Task: estimate the HSE06 result for NiTiTeO6 (P4_2nm) (temperature: 300, grain: 50).
Answer: share of the heat-carrying phonons' scattering that is by four-phonon collisions at 300 K by the Boltzmann equation in HSE06 3.2 %, free path beyond which half of the heat is carried at 300 K by the Boltzmann equation in HSE06 78.9 nm and share of the lattice thermal conductivity in HSE06 at 300 K that is left in grains of 50 nm 44.2 %